First-principles data

Within r2SCAN meta-GGA, Ca2CuGeSi2 (Fmmm, #69) is found to have a bulk modulus of 70 GPa.

Within PET-OMAD-S (machine-learned potential), SrWO4 (P2/c, #13) is found to have a bulk modulus of 85 GPa. Experimentally, SrWO4 (I41/a) has a bulk modulus of 64 GPa.

Within r2SCAN meta-GGA, rutile NiF2 is found to have a bulk modulus of 127 GPa. When it is measured, the bulk modulus is 120.71 GPa (rutile, 300 K, adiabatic, Hill average from single-crystal elastic constants, ultrasonic pulse).

Zr6Zn2AlIn3 (I4mm, #107) was studied in DFT (PBEsol), where its bulk modulus equals 107 GPa.

ScYN2 (P2/m, #10) was studied in PET-OMAD-S (machine-learned potential), where its bulk modulus equals 171 GPa.

Zr4Fe4AlGa (C2/m, #12) was studied in SevenNet-l3i5 (machine-learned potential), where its bulk modulus equals 130 GPa.

CrAsTe (P2_13, #198) was studied in PET-OMat-S (machine-learned potential), where its bulk modulus equals 70 GPa.

V3GaC2 (P6_3/mmc, #194) was studied in DFT (PBEsol), where its bulk modulus equals 219 GPa.

Within r2SCAN meta-GGA, TbCuW2O8 (P-1, #2) is found to have a bulk modulus of 123 GPa.

Within r2SCAN meta-GGA, La2Rh4FeP3 (P-4m2) is found to have a bulk modulus of 160 GPa.

Bi6MnTe10 (R-3m) was studied in r²SCAN+rVV10, where its bulk modulus equals 31 GPa.

Within r2SCAN meta-GGA, Ge2SiN4 (R-3) is found to have a bulk modulus of 217 GPa.

Ca2MgRh2 (Immm, #71) was studied in r2SCAN meta-GGA, where its bulk modulus equals 68 GPa.

CuNi2IrO6 (R3, #146) was studied in r²SCAN+U, where its bulk modulus equals 185 GPa.

Within r2SCAN meta-GGA, CrRh5Al4 (P4/mmm, #123) is found to have a bulk modulus of 204 GPa.

Within SevenNet-l3i5 (machine-learned potential), IrZn2Ge (P6_3/mmc, #194) is found to have a bulk modulus of 119 GPa.

La6SiAs2S3 (C2/m, #12) was studied in r²SCAN+rVV10, where its bulk modulus equals 75 GPa.

CaZrSO6 (P312, #149) was studied in r2SCAN meta-GGA, where its bulk modulus equals 119 GPa.

FeCo3Ge (Cmcm, #63) was studied in r2SCAN meta-GGA, where its bulk modulus equals 189 GPa.

Within r2SCAN meta-GGA, Mo3Se3I (R-3, #148) is found to have a bulk modulus of 43 GPa.

In2TiO3 (Pnma) was studied in r²SCAN+U, where its bulk modulus equals 35 GPa.

Within r2SCAN meta-GGA, Sc2AuZn3 (Pmm2) is found to have a bulk modulus of 95 GPa.

Within r2SCAN meta-GGA, Zr3Pt2NiSi3 (P3m1) (on the lattice of Ti3Pt2NiSi3) is found to have a bulk modulus of 267 GPa.

Within HSE06 hybrid DFT, Sc2SnP (Cmcm) is found to have a bulk modulus of 86 GPa.